r2SCAN+U gives MnV2O4 (I41/a) a bulk modulus of 175 GPa.
r²SCAN predicts that monoclinic La2TaVN5 (#4) has a calculated band gap of 0.00 eV.